Simulation summary

Within r2SCAN, Sr2PtGa3 in Fmmm is found to have a small-sphere absorption in water over the 400–700 nm range of 34 μm²/μm³ and a small-sphere absorption in water over the 700–1350 nm range of 7.1 μm²/μm³.